First-principles data

NdPdAs (space group P6_3/mmc, #194) by r²SCAN with spin–orbit coupling (remark: The undoped crystal's own electrons and holes change the coefficient by 10 μV/K or more up to 10²⁰ per cm³ at 300 K, up to 10²¹ at 600 K and up to 10²¹ at 900 K, and the second set's often at heavier doping and lower temperature too. Those values, of which some even have their sign reversed, hang on the overlap, and on giving electrons and holes the same relaxation time. r2SCAN can close a real gap. In the DFT code and without spin-orbit coupling, HSE06 gives these bands no gap) => electrical conductivity per relaxation time σ/τ of the undoped material at room temperature 78 ×10¹⁸ per Ω m s, electrical conductivity per relaxation time σ/τ of the undoped material at 600 K 83 ×10¹⁸ per Ω m s, electrical conductivity per relaxation time σ/τ of the undoped material at 900 K 90 ×10¹⁸ per Ω m s